DFT results

With HSE06 hybrid DFT, we obtain for palmierite-type Ba3Nb2O8 [R-3m] a total spin moment of 0.00 μB per formula unit.
With r2SCAN meta-GGA, we obtain for orthorhombic lithium gallium aluminum oxide (LiGaAl2O5) [Ima2, #46] a M_tot of 0.00 μB per formula unit.
Calculations on Cu3NiTe8 [P-3m1] with r²SCAN+rVV10 yield a total magnetic moment of 0.00 μB/formula unit.
Calculations on cubic CaNi intermetallic [Pm-3m, #221] with r2SCAN meta-GGA yield a net moment per formula unit of 0.2 μB.
Calculations on monoclinic magnesium iron ruthenium arsenide (Mg2FeRuAs2) [C2/m, #12] with r2SCAN meta-GGA yield a total spin moment per formula unit of 0.00 μB.
With r2SCAN meta-GGA, we obtain for tetragonal InBO2 [P41, #76] a total magnetic moment of 0.00 μB/formula unit.
With r²SCAN+U, we obtain for monoclinic potassium iron oxide (K3FeO3) [C2/m, #12] a total spin moment per formula unit of 0.00 μB.
With r2SCAN meta-GGA, we obtain for orthorhombic YSc2Ag intermetallic [Immm, #71] a magnetic moment per formula unit of 0.00 μB.
Calculations on monoclinic potassium chromium sulfide (K2CrS3) [C2/c, #15] with r²SCAN+rVV10 yield a magnetic moment per formula unit of 2.00 μB.
Calculations on orthorhombic cobalt magnesium zinc oxide (CoMg2Zn2O5) [Imm2, #44] with LAK (remark: another spin order may be lower) yield a magnetic moment of 3.0 μB per formula unit.
With r2SCAN meta-GGA, we obtain for LaN2 [C2/c] a magnetic moment per formula unit of 0.00 μB.
Calculations on FeCoPt [P-6m2] with AM05 (remark: another spin order may be lower) yield a total magnetic moment per formula unit of 4.90 μB.